When Mg2HgZnS4 (I-42m) is calculated with DFT (r2SCAN), the cell volume V is 361.3 Å³, the number of atoms in the cell is 16 and the volume per atom is 22.58 Å³.

We ran PET-OMAD-S (machine-learned potential) on Rb2MgI4 (#139) and found that its cell volume V (Z = 2) is 592.9 Å³ and its volume per atom is 42.35 Å³.